La<sub>5</sub>AsSe<sub>4</sub> (I4/mmm) by r2SCAN+rVV10 → E<sub>form</sub> -2.2 eV/atom
CuYb<sub>2</sub>BaO<sub>5</sub> (Pnma) by r2SCAN → E<sub>form</sub> -2.8 eV/atom
AlAuS<sub>2</sub> (C2/c) by r2SCAN → E<sub>form</sub> -0.8 eV/atom
Zn<sub>2</sub>CaCs<sub>2</sub>S<sub>4</sub> (C2/m) by r2SCAN → r2SCAN gap without SOC 3.16 eV
CrGe<sub>2</sub>Br<sub>6</sub> (C2/m) by r2SCAN+U+rVV10 → electron effective mass along a 0.89 m_0, m<sub>e</sub>* along b 2.3 m_0, conduction-band effective mass normal to the (001) plane 32 m_0
AlSrCsSe<sub>3</sub> (Cmcm) by r2SCAN+rVV10 → electron effective mass along a 0.20 m_0, conduction-band effective mass along c 0.54 m_0, m<sub>e</sub>* along b 0.99 m_0
Ni<sub>2</sub>Pd<sub>2</sub>Ti<sub>3</sub>P<sub>4</sub> (Pm), cell parameters taken from Zr<sub>3</sub>Pd<sub>2</sub>Ni<sub>2</sub>P<sub>4</sub> by r2SCAN → calculated VBM–CBM gap 0.0 eV
TiSrH<sub>5</sub> (Pnma) by HSE06 → calculated direct band gap 1.87 eV